{"compound": "Ta4Ni3P", "space_group": "I4/mcm", "method": "PBE", "cell volume [Å³]": 465.9, "number of formula units Z": 4, "volume per atom [Å³]": 14.56}
{"compound": "Ba2RuCdO6", "space_group": "No. 12", "method": "SevenNet-l3i5 (machine-learned potential)", "unit cell volume (20 atoms) [Å³]": 297.6, "volume per atom [Å³]": 14.88}
{"compound": "Cs2Ni3P3", "space_group": "No. 187", "method": "r2SCAN+rVV10", "unit cell volume [Å³]": 356.3, "number of formula units Z": 2, "volume per atom [Å³]": 22.27}
{"compound": "LaIrIn5", "space_group": "No. 123", "method": "HISS+SOC", "unit cell volume [Å³]": 167.0, "number of formula units Z": 1}
{"compound": "Ca3Rh4Ge4", "space_group": "No. 217", "method": "r²SCAN", "unit cell volume [Å³]": 432.3, "number of atoms in the cell": 22}
{"compound": "Ag16Mg7TeO32", "space_group": "No. 82", "method": "PBEsol", "cell volume [Å³]": 1286, "number of formula units Z": 2}
{"compound": "Zr5Ga6", "space_group": "No. 65", "method": "r²SCAN", "volume of the conventional unit cell [Å³]": 415.4, "number of atoms in the cell": 22}
{"compound": "BaPb4SnS6", "space_group": "No. 12", "method": "PBEsol", "volume of the conventional unit cell (Z = 2) [Å³]": 633.5, "volume per atom [Å³]": 26.39}
{"compound": "aluminum thiophosphate", "space_group": "No. 112", "method": "r²SCAN", "cell volume [Å³]": 307.1, "number of formula units Z": 2}
{"compound": "Al3BN4", "space_group": "No. 156", "method": "r²SCAN", "unit cell volume [Å³]": 74.73, "number of formula units Z": 1}
{"compound": "Ni2ZnAl", "space_group": "No. 225", "method": "r²SCAN", "unit cell volume (Z = 4) [Å³]": 186.4}
{"compound": "WSn2", "space_group": "No. 181", "method": "PBE", "volume of the conventional unit cell [Å³]": 178.4, "number of formula units Z": 3}